1. Rh2 Sn1 [Pnma]: r2SCAN slope of ln(magnetic moment) vs. ln(volume) 3.09, inverse volume compressibility 197 GPa